Computed values

1. MgBa2P2 (space group Ibam, No. 72), electron transport: r2SCAN+SOC (remark: The undoped crystal's own electrons and holes change the coefficient by 10 μV/K or more up to 10¹⁸ per cm³ at 900 K, and the second set's often at heavier doping and lower temperature too. Those values hang on the gap, and on giving electrons and holes the same relaxation time. r2SCAN usually makes a gap too narrow. HSE06 gives these bands a gap of 1.27 eV) Seebeck coefficient at 900 K and a carrier concentration of 1e+18 cm⁻³ -517 μV/K, Seebeck coefficient at 900 K and a carrier concentration of 1e+19 cm⁻³ -361 μV/K, Seebeck coefficient at 900 K and a carrier concentration of 1e+20 cm⁻³ -190 μV/K, Seebeck coefficient at 900 K and a carrier concentration of 1e+21 cm⁻³ -102 μV/K
2. Bi2SbAsO8 (space group P2_1, No. 4): r2SCAN+rVV10 net spin moment 0.00 μ_B/atom
3. Bi2Ni4Zr3Sb2 (space group Fmm2, No. 42), Ta incorporated on the Zr sublattice (site 2 of 2), 1 of 9 replaced: rev-vdW-DF2 computed largest E_g near the Fermi energy 0.435 eV, computed E_LUMO − E_HOMO 0.000 eV
4. Al4PtIr2 (space group R-3m, No. 166): PET-OMAD-S (machine-learned potential) bulk modulus B_0 178 GPa
5. Rh5MoMg4 (space group P4/mmm, No. 123): r²SCAN first-neighbor distance r(Mg–Rh) 2.63 Å, first-neighbor distance r(Mo–Rh) 2.69 Å
6. CsVIO6 (space group P312): r²SCAN distance to the convex hull 100 meV per atom, cohesive energy per atom 4.07 eV/atom, calculated density 4.35 g/cm3, energy of formation including the spin-orbit interaction -1.434 eV/atom
7. zero-dimensional perovskite SnCs4Br6: r2SCAN+rVV10 Cs-projected ⟨ω_ph⟩ 54 cm⁻¹, Sn-projected ⟨ω_ph⟩ 88 cm⁻¹, Br-projected ⟨ω_ph⟩ 74 cm⁻¹
8. anatase-type zirconium oxide: HSE06 computed band gap E_g 5.55 eV; vs measured: ZrO2 (phase not stated): band gap 5.8 eV (gate oxide)
9. TlMgCl3 (space group Pm-3m, No. 221): PBEsol minimum optical phonon frequency ω_min at the Γ point (imaginary modes negative) 16.97 cm⁻¹
10. CdBa2As2 (space group Cmc2_1, No. 36), electron transport: HSE06+SOC largest ratio of power factor to scattering time at 300 K with a thermopower of at least 100 μV/K in magnitude 1.6 ×10¹⁰ W/(m K² s), largest ratio of power factor to scattering time at 600 K with a thermopower of at least 100 μV/K in magnitude 4.4 ×10¹⁰ W/(m K² s), largest ratio of power factor to scattering time at 900 K with a thermopower of at least 100 μV/K in magnitude 11 ×10¹⁰ W/(m K² s)
11. SnNi4U (space group F-43m, No. 216): r²SCAN N_6d(E_F) of U in states/(eV·U atom) 0.33, N_5f(E_F) of U in states/(eV·U atom) 1.26, N_3d(E_F) of Ni in states/(eV·Ni atom) 0.79, N_5s(E_F) of Sn in states/(eV·Sn atom) 0.008, N_5p(E_F) of Sn in states/(eV·Sn atom) 0.40
12. Sc6Ni2N (space group P21/c): r²SCAN N_3d(E_F) of Sc in states/(eV·Sc atom) 1.15, N_3d(E_F) of Ni in states/(eV·Ni atom) 0.37, N_2p(E_F) of N in states/(eV·N atom) 0.061
13. Au2CaSr (space group P4/mmm, No. 123): r²SCAN ⟨ε_2^inter⟩ (800–2500 nm) 6.7
14. SnPdF6 (space group P-31c, No. 163): r²SCAN distance to the convex hull 6 meV per atom, cohesive energy per atom 3.80 eV/atom, calculated density 5.12 g/cm3, energy of formation including the spin-orbit interaction -2.217 eV/atom
15. zinc antimonite (space group P4_2/mbc, No. 135), H interstitial: DD-RSH-CAM trap level E_t − E_v (+/-) 3.53 eV, trap depth E_c − E_t (+/-) 0.82 eV
16. CuCaP4O12 (space group C2/c, No. 15): r²SCAN distance to the convex hull 12 meV per atom, cohesive energy per atom 5.31 eV/atom, calculated density 3.06 g/cm3
17. barium manganese arsenide (space group I4/mmm, No. 139): r²SCAN calculated density 5.64 g/cm3, energy above the lowest-energy combination of other phases -183 meV per atom, cohesive energy per atom 3.84 eV/atom
18. C-type dipraseodymium trioxide, T = 300 K: r²SCAN median phonon mean free path for heat conduction 140 nm, median v_g (heat carriers) 2.7 km s⁻¹, median relaxation time of heat-carrying phonons 46 ps
19. Fe2Se3S (space group Pm): r²SCAN VB1–VB2 splitting 0.21 eV
20. Ti2Zr3Mg (space group P4/mmm, No. 123): r²SCAN unscreened intraband plasma energy 3.65 eV, minimum unscreened plasma energy over polarizations 2.74 eV, lowest plasmon energy 16.07 eV, −ε_1/ε_2 at 633 nm 0.20, solar absorptance of an opaque sample 37 %, visible light transmittance of a 10 nm film 19 %
21. CuAg2NaCl5 (space group Cmc2_1, No. 36): r2SCAN+U+rVV10 average net Bader charge per Na atom 0.88 e, average net Bader charge per Ag atom 0.65 e, average net Bader charge per Cu atom 0.91 e, average net Bader charge per Cl atom -0.62 e
22. C10H6CuN4O4 (space group P2_1/c, No. 14): HSE06 computed band gap E_g 3.66 eV
23. PdIr2RuLa6 (space group R3, No. 146): r²SCAN bulk modulus B_0 51 GPa
24. Au2S (space group Pn-3m): r²SCAN dimensionless Fröhlich coupling strength for electrons 0.045, stabilisation energy of the electron polaron 0.56 meV, effective mass of the electron polaron 0.25 m₀, hole Fröhlich coupling constant 0.100, polaronic binding energy of a hole 1.3 meV, h⁺ polaron eff. mass 1.7 m₀
25. C6H12Cl6N8O2P6 (space group P-1): r2SCAN+rVV10 main component V_zz of the EFG tensor at O 15.4 ×10²¹ V/m², (V_xx − V_yy)/V_zz at the O site 0.61, O quadrupolar coupling constant C_Q (absolute value) 9.55 MHz, highest O NQR frequency 2.70 MHz
26. CdPd2Ni (space group P4/mmm, No. 123): PBEsol E_form -0.12 eV/atom
27. Ac2KI7 (space group Cmmm, No. 65): r2SCAN+rVV10 mean Bader basin volume V_Bader of K 28.5 Å³, mean Bader basin volume V_Bader of Ac 26.4 Å³, mean Bader basin volume V_Bader of I 55.7 Å³
28. Sn2Pb2SSe3 (space group Pmm2, No. 25): HISS computed band gap E_g 0.33 eV
29. HfNi3O5 (space group Pmma, No. 51): r2SCAN+U mean atomic volume 10.8 Å^3/atom
30. YPSe3S (space group P-1, No. 2), F incorporated on the S sublattice, under the most favorable growth conditions for the defect: r2SCAN+rVV10 with HSE06 band edges defect formation energy ΔH_D,q (q = +1, E_F = E_V) 0.76 eV, defect formation energy ΔH_D,q (q = 0, E_F = E_V) 1.40 eV, defect formation energy ΔH_D,q (q = -1, E_F = E_V) 2.58 eV
31. Ir2YP2 (space group P4/nmm, No. 129), (1 0 0) surface, 8.2-Å-thick slab: LDA density of states within about 0.2 eV of the Fermi energy 0.476 states/eV per atom
32. In3Pt2Sr2 (space group C2/m, No. 12): r²SCAN N(E_F) 0.40 per eV per atom